When Lu4CS3 (space group #139) is calculated with DFT-HSE06 (remark: without LO-TO splitting), the highest-frequency Γ mode without LO–TO splitting is 512 1/cm.
When B-tantalum(V) oxide (no spin) is calculated with DFT-r2SCAN, the calculated density is 8.75 g/cm³ and the cohesive energy per atom is 7.39 eV/atom. Experiment gives Ta2O5 (phase not stated) a density of 7.93 g/cm³ (298 K). Experiment gives Ta2O5 (rhombic) a cohesive energy of 7.1745 eV per atom (0 K).
We ran r²SCAN+rVV10 on tetragonal molybdenum dioxide (001) on top of ruthenium monosilicide (100) and found that its d_min (film–substrate) is 1.74 angstrom and its interface dipole potential step ΔV is -0.44 eV.
We ran DFT-r2SCAN on Cd5Sn3Se8 (cadmium tin selenide) (space group #166) (-3% biaxial strain in the (0001) plane) and found that its lattice parameter along the a axis is 7.989 angstrom, its c is 20.68 angstrom, its calculated density is 6.753 g/cm³, its nearest-neighbor distance averaged over all atoms is 2.848 angstrom, its shortest Se–neighbor distance in the first coordination shell is 2.816 angstrom and its largest Se–ligand distance in the first coordination shell is 2.944 angstrom.